{"compound": "monoclinic La4GePS2", "space_group": "P2/m, No. 10", "method": "r2SCAN+rVV10", "elastic stiffness C46 [GPa]": 20.2}
{"compound": "monoclinic HfTi3Si4", "space_group": "Pm, No. 6", "method": "r²SCAN", "elastic stiffness C46 [GPa]": -3.3}
{"compound": "monoclinic Y2ScAlO6", "space_group": "P21/c, No. 14", "method": "r²SCAN", "elastic stiffness C11 [GPa]": 335, "elastic stiffness C12 [GPa]": 140, "elastic stiffness C13 [GPa]": 124, "elastic stiffness C22 [GPa]": 337, "elastic stiffness C23 [GPa]": 132, "elastic stiffness C33 [GPa]": 306}
{"compound": "tetragonal HoAu2Si2", "space_group": "I4/mmm, No. 139", "method": "r²SCAN", "elastic stiffness C11 [GPa]": 187, "elastic stiffness C12 [GPa]": 76.9, "elastic stiffness C13 [GPa]": 112, "elastic stiffness C33 [GPa]": 205, "elastic stiffness C44 [GPa]": 64.0, "elastic stiffness C66 [GPa]": 28.4}